First-principles data

crystal	space group	system	theory	mean lattice thermal conductivity with one isotope of each element at 300 K by the Boltzmann equation in r2SCAN [W/(m K)]	share of the heat-carrying phonons' scattering that is by four-phonon collisions at 300 K by the Boltzmann equation in r2SCAN [%]	free path beyond which half of the heat is carried at 300 K by the Boltzmann equation in r2SCAN [nm]
PbZnO$_2$	Pbca, No. 61	temperature: 300	r²SCAN	0.92	24.1	16.8